Computed values

- β-AlGaO3/β-Al1.5In0.5O3 on β-Al1.5In0.5O3(001): a dielectric-dependent hybrid + spin-orbit coupling ΔEc (β-Al₁.₅In₀.₅O₃ relative to β-AlGaO₃) -0.077 eV, theoretical Eg(β-AlGaO₃) 6.037 eV, theoretical Eg(β-Al₁.₅In₀.₅O₃) 6.105 eV
- Ni₃VTe₂S₂ (space group Cmm2): r²SCAN EFG Vzz (V) 0.60 ×10²¹ V/m², ηQ(V) 0.29, size of the V NMR quadrupolar coupling CQ 0.749 MHz, highest pure quadrupole resonance frequency of vanadium 0.159 MHz, EFG Vzz (Te) -19.7 ×10²¹ V/m², ηQ(Te) 0.56